crystal & symmetry & case & theory & maximum distance from Si to its first-shell neighbors [Å] & relative change in the (010) interplanar spacing [%] \\
\hline
Ag₂CdSiS₄ & #31 & -1.2% biaxial strain in the (010) plane & r²SCAN & 2.141 & 1.476 \\